Computed values

When Ag2 Bi3 Na1 S8 Zr1 in C2/m is calculated with DFT-PBEsol, the unit-cell volume is 683.6 Å³ and the number of atoms in the cell is 30.
We ran DFT-r2SCAN on Mg3Ni2PdIn3 in P-62m and found that its unit-cell volume is 155.2 Å³ and its number of formula units Z is 1.
We ran DFT-r2SCAN on Be5 Cu2 Ni5 Zn2 in P4/mmm and found that its unit-cell volume is 136.1 Å³, its number of formula units Z is 1 and its volume per atom is 9.720 Å³.
We ran DFT-r2SCAN on ScZr2VN4 in I4/mmm and found that its unit-cell volume is 181.0 Å³ and its number of atoms in the cell is 16.
We ran SevenNet-0+D3(BJ) (machine-learned potential) on cubic perovskite barium titanate and found that its unit-cell volume (Z = 1) is 64.41 Å³.
We ran DFT-PBEsol on Mo1 Ni2 in Fd-3m and found that its unit-cell volume is 283.4 Å³ and its number of formula units Z is 8.
When AlGa2As3 in I-4m2 is calculated with GFN1-xTB (tight binding), the unit-cell volume (12 atoms) is 278.4 Å³.
We ran revPBE+D3 on demicheleite-(Br) (bismuth sulfobromide) and found that its unit-cell volume is 312.6 Å³ and its number of atoms in the cell is 12.